At the PET-MAD-S 1.6 (machine-learned potential) level, scheelite LuVO4 shows a unit cell volume (24 atoms) of 271.4 Å³ and a volume per atom of 11.31 Å³.

According to LDA, hambergite (Be2(BO3)(OH)) has a conventional cell volume of 499.8 Å³ and a number of formula units Z of 8.

At the PBEsol level, monoclinic CoPt3Ni2 [P2/m] shows a cell volume (12 atoms) of 154.4 Å³ and a volume per atom of 12.87 Å³.

At the rev-vdW-DF2 level, Mo3WS12 [P4] shows a volume of the unit cell (16 atoms) of 381.5 Å³ and a volume per atom of 23.85 Å³.

According to PET-OMat-S (machine-learned potential), monoclinic In3AlPAs3 [Cm] has a unit cell volume of 434.6 Å³ and a number of atoms in the cell of 16.

At the MACE-MPA-0 (machine-learned potential) level, monoclinic CaZrAsPO8 [Cm] shows a unit-cell volume of 345.4 Å³, a number of atoms in the cell of 24 and a volume per atom of 14.39 Å³.

At the PBEsol level, trigonal CuInSe2 [P3m1] shows a cell volume V of 96.06 Å³ and a number of formula units Z of 1.

At the MACE-MPA-0 (machine-learned potential) level, zinc-blende GaP [F-43m] shows a volume of the conventional unit cell of 167.1 Å³, a number of atoms in the cell of 8 and a volume per atom of 20.88 Å³.

According to PET-OMat-S (machine-learned potential), Cd3SnSe4 [I-42m] has a volume of the unit cell (16 atoms) of 512.9 Å³.

According to r²SCAN+D3(BJ)-ATM, CaVGe3 [P63/mmc] has a volume of the unit cell (10 atoms) of 183.7 Å³.

According to optB88-vdW, rhombohedral Sr2Pd3Ge [R-3m] has a unit cell volume (hexagonal axes) of 374.0 Å³, a number of formula units Z of 3 and a volume per atom of 20.78 Å³.

According to HSE06, monoclinic In2SnGeSe4 [P2/m] has a cell volume V of 199.4 Å³, a number of atoms in the cell of 8 and a volume per atom of 24.92 Å³.

According to r2SCAN, orthorhombic Sr2Pt2Al [Immm] has a unit cell volume (Z = 2) of 239.0 Å³.

At the PBEsol level, half-Heusler NbIrGe shows a conventional cell volume of 211.2 Å³, a number of formula units Z of 4 and a volume per atom of 17.60 Å³.

At the r²SCAN+U+rVV10 level, monoclinic AlCrO3 [P21/m] shows a cell volume V (10 atoms) of 106.2 Å³.

According to PBE, rhombohedral GaAlNP [R3m] has a unit cell volume (hexagonal axes) of 191.3 Å³ and a number of formula units Z of 3.

According to r2SCAN, tetragonal NiCuZn2 [I4/mmm] has a conventional cell volume (8 atoms) of 95.92 Å³.

According to PBEsol, LaBiFe2O6 [R32] has a volume of the unit cell (hexagonal axes, Z = 3) of 339.0 Å³.

According to r²SCAN+rVV10+SOC, rhombohedral PbSb2S4 [R-3m] has a unit cell volume (hexagonal axes) of 519.8 Å³ and a number of atoms in the cell of 21.

According to r2SCAN, Sr2YCu3O7 [Pmmm] has a volume of the unit cell (13 atoms) of 161.5 Å³.

According to MACE-MPA-0 (machine-learned potential), monoclinic NaFeO2 [C2/m] (remark: doubtful) has a cell volume V (8 atoms) of 90.22 Å³.

At the LDA level, WSSe [P-6m2] shows a unit cell volume of 110.1 Å³, a number of formula units Z of 2 and a volume per atom of 18.34 Å³.

At the r2SCAN level, Y2C electride shows a unit-cell volume (hexagonal axes, Z = 3) of 208.9 Å³.

At the PBEsol level, rhombohedral NiAgF2 [R-3m] shows a cell volume (hexagonal axes, Z = 3) of 181.4 Å³ and a volume per atom of 15.11 Å³.